First-principles data

1. trigonal In₃Ag₂Co₂Sb₃ (P3m1), at a pressure of 4 GPa: PBEsol+DMFT Sommerfeld coefficient γ 15.25 mJ/(mol K²)
2. cubic CaAgAu₄ (F4̄3m): DFT (r2SCAN) E_above_hull 12 meV atom⁻¹, energy of cohesion 3.54 eV per atom, total DOS at the Fermi energy 0.29 per eV per atom, bare Sommerfeld coefficient 4.08 mJ/(mol K²), theoretical density 13.08 g/cm^3, heat of formation with spin-orbit effects included -0.447 eV per atom
3. monoclinic NaAsS₂ (P2₁/c): DFT (r2SCAN) vibrational entropy S_vib at T = 50 K 16.4 J/(mol K), vibrational entropy S_vib at T = 100 K 46.8 J/(mol K), vibrational entropy S_vib at T = 200 K 97.2 J/(mol K), vibrational entropy S_vib at T = 298 K 132.8 J/(mol K), vibrational entropy S_vib at T = 600 K 199.2 J/(mol K), vibrational entropy S_vib at T = 1000 K 249.6 J/(mol K)
4. amorphous Zn64In22Zr14 oxide: r²SCAN+rVV10 (remark: a learned potential made the glass) phonon entropy at 300 K 2.75 k_B per atom, zero-point energy (ZPE) 58.9 meV atom⁻¹
5. BaPdAuIn (R3m): DFT (r2SCAN) E_above_hull 64 meV atom⁻¹, energy of cohesion 3.67 eV per atom, total DOS at the Fermi energy 0.47 per eV per atom, bare Sommerfeld coefficient 4.44 mJ/(mol K²), theoretical density 8.57 g/cm^3, heat of formation with spin-orbit effects included -0.680 eV per atom
6. amorphous silicon aluminum oxynitride (Al/(Si+Al) = 0.2, N/(N+O) = 0.71): r²SCAN+rVV10 (remark: a learned potential made the glass) phonon entropy at 300 K 1.30 k_B per atom, zero-point energy (ZPE) 107 meV atom⁻¹
7. Ni15CuZn4 (P4/mmm): DFT (r2SCAN) E_above_hull 29 meV atom⁻¹, energy of cohesion 4.05 eV per atom, total DOS at the Fermi energy 0.69 per eV per atom, bare Sommerfeld coefficient 32.4 mJ/(mol K²), theoretical density 9.14 g/cm^3
8. tetragonal ReNi₄ (I4/m): PBEsol+DMFT Sommerfeld coefficient γ 8.550 mJ/(mol K²)